Calculated properties

MgPt3O6 in Cmmm, No. 65
functional: r2SCAN shifted to the HSE06 gap
long-wavelength refractive index: 2.96
ion-clamped dielectric constant: 8.75
optical constant n at 589 nm: 2.85
Δn (long-wavelength limit): 0.475
optical birefringence at 589 nm: 0.458
photon energy at which the direct absorption coefficient reaches 1 μm⁻¹: 1.52 eV

Pu2Cl8F in P-1, No. 2
functional: r2SCAN+rVV10 shifted to the HSE06 gap
computed excess of the optical onset over the energy gap: 0.06 eV
photon energy at which the direct absorption coefficient reaches 10 μm⁻¹: 2.31 eV
optical absorption coefficient for vertical transitions at a wavelength of 589 nm: 2.7 per μm
ideal PCE at 0.5 μm absorber thickness (direct transitions only): 22.4 %